First-principles data

When MnNiP (P6̄2m, No. 189) is calculated with r2SCAN, the unit cell volume (Z = 3) is 106.0 Å³.

We ran vdW-DF3-opt1 on Sb₂Te₅ (C2/m, No. 12) and found that its unit cell volume is 484.9 Å³ and its number of atoms in the cell is 14.

When Zr3W3Ir2 (Pmm2) is calculated with PET-MAD-S 1.6 (machine-learned potential), the unit cell volume is 138.7 Å³ and the number of formula units Z is 1.

We ran PBEsol on trigonal F₆GeK₂ and found that its volume of the unit cell is 127.5 Å³ and its number of atoms in the cell is 9.

We ran LDA on bcc V and found that its unit cell volume is 25.15 Å³ and its number of atoms in the cell is 2.

We ran HISS on MgIn3Ga2O8 (Imm2) and found that its unit cell volume is 337.3 Å³, its number of formula units Z is 2 and its volume per atom is 12.05 Å³.

We ran r2SCAN+SOC on Mg₃RuZr₂ (P4/mmm, No. 123) and found that its unit cell volume is 124.4 Å³ and its number of atoms in the cell is 6.

When CsI₈Rb₃ (Cm, No. 8) is calculated with r2SCAN, the volume of the conventional unit cell is 1286 Å³ and the number of atoms in the cell is 24.

When Ge₂SSe₃Sn₂ (Pm, No. 6) is calculated with rev-vdW-DF2, the volume of the conventional unit cell (8 atoms) is 198.5 Å³.

We ran rev-vdW-DF2 on In₂MgTe₄ (I4̄2m, No. 121) and found that its unit cell volume is 495.5 Å³ and its number of formula units Z is 2.

When trigonal F₆Li₂Zr is calculated with r2SCAN, the cell volume (Z = 1) is 98.55 Å³.

When AsO₅V (P4/n, No. 85) is calculated with r2SCAN+D4, the unit cell volume (Z = 2) is 166.6 Å³.

When AsZr₂ (I4/mmm, No. 139) is calculated with PET-OMat-S (machine-learned potential), the conventional cell volume (12 atoms) is 238.8 Å³.

When Al₄CuIr₃ (P4/mmm, No. 123) is calculated with r2SCAN, the cell volume V is 106.3 Å³ and the number of formula units Z is 1.

We ran r2SCAN on Na₃TbTl₄ (R32, No. 155) and found that its conventional cell volume (hexagonal axes, Z = 3) is 629.0 Å³ and its volume per atom is 26.21 Å³.

When CsPbBr3 (I4/mcm) is calculated with PET-OMAD-S (machine-learned potential), the unit cell volume (Z = 4) is 781.7 Å³ and the volume per atom is 39.09 Å³.

We ran BEEF-vdW on AgCuAl2 (Pmm2) and found that its unit cell volume is 61.92 Å³ and its number of atoms in the cell is 4.

We ran r2SCAN on B₄MoRh (Pmma, No. 51) and found that its unit cell volume (12 atoms) is 110.6 Å³.

When Bi2O3 (Fd-3m) is calculated with CHGNet 0.3.0+D3(BJ) (machine-learned potential), the unit cell volume is 1405 Å³ and the number of atoms in the cell is 80.

When A15 IrTi₃ is calculated with PBE, the unit cell volume (8 atoms) is 125.8 Å³ and the volume per atom is 15.73 Å³.

We ran r2SCAN on LiRh3 (P-6m2) and found that its unit cell volume is 54.56 Å³, its number of formula units Z is 1 and its volume per atom is 13.64 Å³.

We ran r2SCAN+rVV10 on AgLaSe₂ (P2₁/c, No. 14) and found that its cell volume V (16 atoms) is 398.7 Å³.

When As₂CoRhS₂ (P2₁, No. 4) is calculated with LDA, the unit-cell volume (Z = 2) is 175.8 Å³.

When BC₃DyLaRu₆ (P6̄m2, No. 187) is calculated with MACE-MPA-0 (machine-learned potential), the volume of the conventional unit cell is 157.0 Å³ and the number of formula units Z is 1.